At the AMSET (r2SCAN's bands fitted to HSE06's, with spin-orbit coupling) level, 3R β-CuSCN (temperature: 300, bands: hse06, carriers: holes, doping: 19) shows a mobility of holes at 300 K by AMSET along the second-best axis of 25 cm²/(V s), a share of polar phonons in the pure crystal's scattering of holes at 300 K of 96 %, a rate at which polar phonons scatter holes in the pure crystal at 300 K of 79.5 per ps and a Seebeck coefficient with 10¹⁹ holes per cm³ at 300 K by AMSET of 361 μV/K.